DFT results

Crystal; Space group; Functional; ε_2^inter(0.5 eV); ε_2^inter(0.75 eV); ε_2^inter(1 eV); ε_2^inter(1.25 eV); ε_2^inter(1.5 eV); ε_2^inter(2 eV)
Mg2RuB6; Pbam; DFT (r2SCAN); 26; 19; 13; 9.9; 12; 10